Q: What does r2SCAN meta-GGA give for Mg3BiI3 (space group Pm)?
A: The mean atomic volume is 40.7 Å³/atom.

Q: What does r2SCAN meta-GGA give for cubic Fe₂Pd (space group Fd3̄m)?
A: The shear modulus μ is 85.9 GPa, the Young modulus is 221 GPa, the lateral contraction ratio ν is 0.29, the density ρ is 9.25 g/cm³, the bulk modulus of elasticity is 173 GPa and the universal anisotropy index (5G_V/GR + KV/KR − 6) is 0.49.

Task: estimate the perturbation theory (r²SCAN) result for monoclinic CaSc₂Te₄ (space group C2/m) (temperature: 300, bands: hse06, carriers: holes, doping: 19).
Answer: ion-clamped dielectric constant passed to AMSET 8.7

Task: estimate the HSE06 hybrid DFT result for a random alloy of BeTe0.754Se0.246 (space group F-43m).
Answer: theoretical band gap Eg 2.74 eV

Task: estimate the r2SCAN meta-GGA result for YPtCuAl2 (space group I4mm).
Answer: mean atomic volume 17.8 Å³/atom

Task: estimate the HSE06 + spin-orbit coupling result for monoclinic SrP₃ (space group C2/m).
Answer: intrinsic conductivity normalised by the relaxation time τ at 600 K 0.00076 ×10¹⁸ per Ω m s and intrinsic conductivity normalised by the relaxation time τ at 900 K 0.030 ×10¹⁸ per Ω m s

Q: What does r²SCAN+rVV10 with HSE06 band edges give for a film of La₂O₂S (0001) [P3̄m1] on Ge₂As₂Te₅ (0001) [P3̄m1]?
A: The ΔEv (La₂O₂S relative to Ge₂As₂Te₅) is -1.06 eV and the ΔEc (La₂O₂S relative to Ge₂As₂Te₅) is 2.57 eV.

Q: What does r²SCAN + spin-orbit coupling give for monoclinic Ni₄Ir₃Zn (space group C2/m)?
A: The magnetocrystalline anisotropy constant is 5.96 MJ/m³, the E_MAE is 0.92 meV per magnetic atom, the anisotropy field is 37 T, the magnetic hardness parameter is 6.79, the theoretical maximum energy product is 32 kJ/m³ and the spin magnetization μ₀M is 0.40 T.

Q: What does r²SCAN+rVV10 with HSE06 band edges give for a Te vacancy (V_Te) in monoclinic Ag₂HgSiTe₃Se (space group Cm) (Wyck. 2a, frac. coords. 0.32 0 0.79) (remark: further charges may be stable)?
A: The ε(2+/0) − Ev is 0.23 eV and the Ec − ε(2+/0) is 0.70 eV.

Q: What does r2SCAN meta-GGA give for trigonal La₁₄Co₃Pt₆ (space group P3m1)?
A: The partial DOS of La 5d states at EF per eV and La atom is 1.04, the partial DOS of La 4f states at EF per eV and La atom is 0.10, the partial DOS of Co 3d states at EF per eV and Co atom is 0.47 and the partial DOS of Pt 5d states at EF per eV and Pt atom is 0.11.

Task: estimate the r²SCAN+U+rVV10 result for monoclinic CsCdTiCl₆ (space group C2).
Answer: formation energy -1.81 eV per atom

Task: estimate the r2SCAN meta-GGA result for hexagonal RhZn₂Ge (space group P6₃/mmc).
Answer: bulk elastic modulus 138 GPa

Task: estimate the r²SCAN+rVV10 with HSE06 band edges result for a film of CdTe (100) [F4̄3m] on HfGeO₄ (001) [I4₁/a].
Answer: ΔEv (CdTe relative to HfGeO₄) 3.64 eV and ΔEc (CdTe relative to HfGeO₄) -1.31 eV

Task: estimate the G0W0+BSE result for monoclinic SiGe₅O₁₂ (space group Cm).
Answer: exciton binding energy (lowest direct state) 0.900 eV and refractive index at 589 nm including excitonic effects 1.635

Q: What does r²SCAN+rVV10 give for tetragonal Y₄SiSb₂ (space group I4̄2d)?
A: The bulk elastic modulus is 71 GPa.

Task: estimate the r2SCAN meta-GGA result for monoclinic La₃NOS₂ (space group C2/m) (strained +2.25% in shear between [100] and [010]).
Answer: theoretical Eg (direct) 2.281 eV

Q: What does HSE06 + spin-orbit coupling give for holes in NaMg(SO4)F·2H2O (space group P21/m) (remark: The holes are so heavy that they may hop rather than move in bands, which the calculation assumes)?
A: The 600 K Seebeck coefficient when doped to 1e+18 carriers per cubic centimeter is 802 μV/K, the 600 K Seebeck coefficient when doped to 1e+19 carriers per cubic centimeter is 604 μV/K, the 600 K Seebeck coefficient when doped to 1e+20 carriers per cubic centimeter is 405 μV/K and the 600 K Seebeck coefficient when doped to 1e+21 carriers per cubic centimeter is 206 μV/K.

Q: What does r2SCAN meta-GGA give for tetragonal Sr₂HfS₄ (space group I4/mmm) (remark: doubtful)?
A: The me* is 0.24 m₀.

Task: estimate the HSE06 + spin-orbit coupling result for p-type conduction in tetragonal SrAl₄Sb₂O₁₂ (space group I4/m).
Answer: 900 K Seebeck coefficient when doped to 1e+18 carriers per cubic centimeter 700 μV/K, 900 K Seebeck coefficient when doped to 1e+19 carriers per cubic centimeter 502 μV/K, 900 K Seebeck coefficient when doped to 1e+20 carriers per cubic centimeter 305 μV/K and 900 K Seebeck coefficient when doped to 1e+21 carriers per cubic centimeter 122 μV/K

Q: What does r²SCAN+rVV10 give for As₂O₅ (100) [P2₁2₁2₁] deposited on AlP (100) [F4̄3m]?
A: The interface separation energy is 2.23 J/m2, the d_min (film–substrate) is 1.76 Å and the interface dipole potential step ΔV is 0.28 eV.

Task: estimate the r2SCAN meta-GGA result for rhombohedral CuSiAsS (space group R3m).
Answer: theoretical Eg (direct) 0.636 eV

Task: estimate the r²SCAN+rVV10 with HSE06 band edges result for a film of BaSe (100) [Fm3̄m] on BaO₂ (110) [I4/mmm], coincidence cell 2.
Answer: ΔEv (BaSe relative to BaO₂) 0.935 eV and ΔEc (BaSe relative to BaO₂) -0.255 eV

Q: What does r2SCAN meta-GGA give for orthorhombic TmZn₂ (space group Imma)?
A: The root-mean-square displacement of Tm along one axis at 0 K is 0.035 Å and the root-mean-square displacement of Zn along one axis at 0 K is 0.045 Å.

Task: estimate the r2SCAN meta-GGA result for the S 2p XPS peak of cubic Sc₃Se₃S (space group I4₁32) (reference: 2H-TaS2, in space group 194).
Answer: binding energy relative to the Fermi level 162.88 eV, binding energy shift ΔEB 2.07 eV, core-level shift excluding final-state screening 1.80 eV and core-hole screening contribution to the binding energy shift 0.28 eV